Simulation summary

- Sr7HfN6 in Pbcn: DFT-r2SCAN computed energy band gap 1.57 eV
- yttrium aluminum sulfide (Y₅AlS₄) in #87: DFT-HSE06 computed energy band gap 0.00 eV